Calculated properties

| Crystal | Symmetry | Functional | Result |
|---|---|---|---|
| K3YU2Te6 | C2/m | r2SCAN+rVV10 | magnetic moment at the U site 2.82 Bohr magnetons |
| Bi2CuMnS5 | Cmc21 | r²SCAN | magnetic moment at the Cu site -0.11 Bohr magnetons; magnetic moment at the Mn site 3.87 Bohr magnetons |
| Mn4CoRu3 | P4/mmm | r²SCAN | magnetic moment at the Co site 1.49 Bohr magnetons |
| Ti4Cu2N | Fd-3m | r²SCAN | magnetic moment at the Cu site 0.07 Bohr magnetons; magnetic moment at the N site -0.05 Bohr magnetons |
| Li2CrV3O8 | C2/c | r2SCAN+U | magnetic moment at the Cr site -2.39 Bohr magnetons |
| C22H24N2NiO8 | P-1 | r2SCAN+rVV10 | magnetic moment at the N site 0.04 Bohr magnetons; magnetic moment at the Ni site 1.67 Bohr magnetons |
| Ba4BiP2 | I-42d | r2SCAN+rVV10 | magnetic moment at the Bi site 0.14 Bohr magnetons; magnetic moment at the P site 0.10 Bohr magnetons |
| RhPd2Pt2 | C2/m | r²SCAN | magnetic moment at the Rh site 1.15 Bohr magnetons; magnetic moment at the Pd site 0.37 Bohr magnetons; magnetic moment at the Pt site 0.44 Bohr magnetons |